Simulation summary

- CoFeO2(OH)2 (P21/c): r²SCAN+rVV10 total magnetic moment 0.00 μB per formula unit
- rhombohedral Ti$_2$Fe$_3$Sn$_2$ (R3m, no. 160): r2SCAN meta-GGA net magnetic moment 0.00 μB per formula unit
- tetragonal Mn$_2$FeF$_6$ (P4$_2$/mnm, no. 136): r2SCAN meta-GGA net moment per formula unit 0.00 μB
- tetragonal Mn$_{31}$VN$_{32}$ (I4/mmm, no. 139): r2SCAN meta-GGA total magnetic moment per formula unit 1.62 μB
- Hf2ZnB2 (P-6m2): DFT (PBE) magnetic moment per formula unit 0.00 μB
- tetragonal KCuMnS$_2$ (P4$_2$/mmc, no. 131): r2SCAN meta-GGA total magnetic moment 0.00 μB/formula unit
- monoclinic Zr$_4$HI$_5$ (C2/m, no. 12): optB86b-vdW total magnetic moment 0.00 μB per formula unit
- GaTe (P63/mmc): r2SCAN meta-GGA net magnetic moment 0.00 μB per formula unit